First-principles data

Formula  Symmetry  Functional  Result
Al$_4$Ta$_3$NbO$_{16}$  Immm  GGA-PBEsol  unit cell volume 496.3 Å³; number of atoms in the cell 48; volume per atom 10.34 Å³
Mg3TeS2  Cmc21  r²SCAN  unit cell volume 618.2 Å³; number of atoms in the cell 24
BiSbSSe2  P3m1  optPBE-vdW  unit cell volume (Z = 1) 144.8 Å³; volume per atom 28.96 Å³
Al$_4$P$_3$N  R3m  GFN1-xTB (tight binding)  unit cell volume (hexagonal axes) 465.8 Å³; number of atoms in the cell 24